DFT results

1. trigonal V3MnAl2C2 [P3m1]: PBEsol+DMFT electronic heat capacity coefficient 29.904 mJ/(mol K²)
2. tetragonal Ni4CoAl5 [P4/mmm]: PBEsol+DMFT electronic heat capacity coefficient 10.76 mJ/(mol K²)
3. hexagonal EuCuP [P63/mmc]: r2SCAN Cv (T = 50 K) 24.3 J/(mol K), Cv (T = 100 K) 48.6 J/(mol K), Cv (T = 200 K) 65.4 J/(mol K), Cv (T = 298 K) 70.2 J/(mol K), Cv (T = 600 K) 73.5 J/(mol K), Cv (T = 1000 K) 74.4 J/(mol K)
4. cubic CuGaCr4Te8 [F-43m]: r2SCAN+rVV10 distance to the convex hull 0.0 meV per atom, E_coh 3.43 eV atom⁻¹, density of states at the Fermi level 0.08 per eV per atom, unrenormalised electronic heat capacity coefficient 2.7 mJ/(mol K²), ρ 6.28 g/cm³, spin-orbit-corrected formation energy per atom -0.412 eV atom⁻¹
5. trigonal CoNi2Be3 [P-3m1], double counting: fixed, bands: r2scan, kelvin: 600: r2SCAN+DMFT at 600 K with a fixed double counting magnetic-ion share of the DMFT DOS at the gap edge where that share is smaller (0 if gapless or if a wide band sets the gap) 0.00 %, electronic heat capacity coefficient by DMFT 4.2 mJ/(mol K²)
6. Ta3VW4 [P4/mmm], (110) surface, 4.5 Å film: PBEsol+DMFT electronic heat capacity coefficient 22.000 mJ/(mol K²)
7. tetragonal SrPd4Ga8 [I4/mmm]: r2SCAN distance to the convex hull 77 meV per atom, E_coh 3.66 eV atom⁻¹, density of states at the Fermi level 0.32 per eV per atom, unrenormalised electronic heat capacity coefficient 9.9 mJ/(mol K²), ρ 8.19 g/cm³
8. Pd4Ni [Immm]: PBEsol+DMFT electronic heat capacity coefficient 40.660 mJ/(mol K²)
9. monoclinic La4PSeS2 [P2/m]: r2SCAN+rVV10 distance to the convex hull 8 meV per atom, E_coh 5.96 eV atom⁻¹, density of states at the Fermi level 0.45 per eV per atom, unrenormalised electronic heat capacity coefficient 8.48 mJ/(mol K²), ρ 5.71 g/cm³
10. monoclinic CaCuAs2O7 [P21/c]: r2SCAN Cv (T = 50 K) 34 J/(mol K), Cv (T = 100 K) 91 J/(mol K), Cv (T = 200 K) 163 J/(mol K), Cv (T = 298 K) 201 J/(mol K), Cv (T = 600 K) 249 J/(mol K), Cv (T = 1000 K) 264 J/(mol K)
11. orthorhombic K2C2O4 [Pbam]: r2SCAN S_vib(50 K) 18.4 J/(mol K), S_vib(100 K) 62.4 J/(mol K), S_vib(200 K) 132.0 J/(mol K), S_vib(298 K) 182.4 J/(mol K), S_vib(600 K) 288.8 J/(mol K), S_vib(1000 K) 379.2 J/(mol K)
12. rhombohedral Y2AgC [R-3m]: r2SCAN distance to the convex hull 57 meV per atom, E_coh 5.01 eV atom⁻¹, density of states at the Fermi level 0.47 per eV per atom, unrenormalised electronic heat capacity coefficient 4.40 mJ/(mol K²), ρ 5.84 g/cm³
13. tetragonal Rh4Ir5 [I4/mmm]: r2SCAN distance to the convex hull 2 meV per atom, E_coh 6.40 eV atom⁻¹, density of states at the Fermi level 0.90 per eV per atom, unrenormalised electronic heat capacity coefficient 19.08 mJ/(mol K²), ρ 18.11 g/cm³, spin-orbit-corrected formation energy per atom -0.037 eV atom⁻¹
14. CaMg4Ge2 [P42/mnm]: r2SCAN distance to the convex hull 70 meV per atom, E_coh 2.75 eV atom⁻¹, density of states at the Fermi level 0.32 per eV per atom, unrenormalised electronic heat capacity coefficient 5.32 mJ/(mol K²), ρ 3.04 g/cm³
15. MgNi2In [P63/mmc]: r2SCAN distance to the convex hull 50 meV per atom, E_coh 3.50 eV atom⁻¹, density of states at the Fermi level 0.60 per eV per atom, unrenormalised electronic heat capacity coefficient 5.68 mJ/(mol K²), ρ 7.09 g/cm³
16. tetragonal CoIn2Ni9 [P4/mmm]: PBEsol+DMFT electronic heat capacity coefficient 137.3 mJ/(mol K²)
17. orthorhombic CrSnO(BO3) [Pnma]: r2SCAN+U Cv (T = 50 K) 16.1 J/(mol K), Cv (T = 100 K) 44.1 J/(mol K), Cv (T = 200 K) 88.9 J/(mol K), Cv (T = 298 K) 116.2 J/(mol K), Cv (T = 600 K) 151.9 J/(mol K), Cv (T = 1000 K) 165.2 J/(mol K)
18. rhombohedral La2Rh3Ge [R-3m]: PBEsol+DMFT electronic heat capacity coefficient 7.620 mJ/(mol K²)
19. tetragonal Tb2Pd2Pb [P4/mbm]: r2SCAN Cv (T = 50 K) 74.0 J/(mol K), Cv (T = 100 K) 107.5 J/(mol K), Cv (T = 200 K) 120.0 J/(mol K), Cv (T = 298 K) 122.5 J/(mol K), Cv (T = 600 K) 124.0 J/(mol K), Cv (T = 1000 K) 124.5 J/(mol K)
20. SrSe2F10 [C2/c]: r2SCAN+rVV10 S_vib(50 K) 36 J/(mol K), S_vib(100 K) 105 J/(mol K), S_vib(200 K) 231 J/(mol K), S_vib(298 K) 332 J/(mol K), S_vib(600 K) 536 J/(mol K), S_vib(1000 K) 697 J/(mol K)
21. Li3Sb [Immm]: PET-OMAD-S (machine-learned potential) linear CTE α_avg (300 K) 36.14 ppm/K, average Grüneisen parameter at 300 K 1.660, constant-pressure heat capacity (Cp) at 300 K 92.60 J/(mol K), entropy at 298.15 K 110.64 J/(mol K)
22. tetragonal BeCdSn2As4 [I-4]: r2SCAN+rVV10 S_vib(50 K) 39.2 J/(mol K), S_vib(100 K) 101.6 J/(mol K), S_vib(200 K) 202.4 J/(mol K), S_vib(298 K) 272.8 J/(mol K), S_vib(600 K) 405.6 J/(mol K), S_vib(1000 K) 506.4 J/(mol K)
23. monoclinic AgZnAl2 [P2/m]: r2SCAN distance to the convex hull 44 meV per atom, E_coh 2.87 eV atom⁻¹, density of states at the Fermi level 0.29 per eV per atom, unrenormalised electronic heat capacity coefficient 2.76 mJ/(mol K²), ρ 5.92 g/cm³
24. orthorhombic YSc2Ni [Immm]: r2SCAN distance to the convex hull 82 meV per atom, E_coh 4.38 eV atom⁻¹, density of states at the Fermi level 1.12 per eV per atom, unrenormalised electronic heat capacity coefficient 10.60 mJ/(mol K²), ρ 4.45 g/cm³
25. tetragonal PdPt [I41/amd]: r2SCAN distance to the convex hull 9 meV per atom, E_coh 4.92 eV atom⁻¹, density of states at the Fermi level 1.14 per eV per atom, unrenormalised electronic heat capacity coefficient 5.38 mJ/(mol K²), ρ 16.56 g/cm³, spin-orbit-corrected formation energy per atom -0.034 eV atom⁻¹
26. GaGe2Si [I-42d]: r2SCAN distance to the convex hull 103 meV per atom, E_coh 3.71 eV atom⁻¹, density of states at the Fermi level 0.50 per eV per atom, unrenormalised electronic heat capacity coefficient 4.76 mJ/(mol K²), ρ 4.54 g/cm³
27. monoclinic Cu7AgAu4 [C2/m]: r2SCAN distance to the convex hull 90 meV per atom, E_coh 3.61 eV atom⁻¹, density of states at the Fermi level 0.26 per eV per atom, unrenormalised electronic heat capacity coefficient 7.3 mJ/(mol K²), ρ 12.81 g/cm³, spin-orbit-corrected formation energy per atom 0.034 eV atom⁻¹
28. tetragonal WNi4 [I4/m]: PBEsol+DMFT electronic heat capacity coefficient 13.700 mJ/(mol K²)
29. IrPd5Zn6 [Cmmm]: r2SCAN distance to the convex hull 1 meV per atom, E_coh 3.58 eV atom⁻¹, density of states at the Fermi level 0.28 per eV per atom, unrenormalised electronic heat capacity coefficient 7.8 mJ/(mol K²), ρ 11.18 g/cm³, spin-orbit-corrected formation energy per atom -0.539 eV atom⁻¹
30. tetragonal Cr3FeCo4 [I4/mmm], biaxial ε∥ = -1.5%, (001) plane: PBEsol+DMFT electronic heat capacity coefficient 32.728 mJ/(mol K²)
31. tetragonal NbAu [P4/mmm]: PBEsol+DMFT electronic heat capacity coefficient 4.866 mJ/(mol K²)
32. hexagonal NbS2 [P-6m2], at 4 gigapascals: PBEsol+DMFT electronic heat capacity coefficient 7.161 mJ/(mol K²); vs measured: NbS2 (phase not stated) at ambient pressure: Sommerfeld coefficient = 10.71 mJ/(mol K²)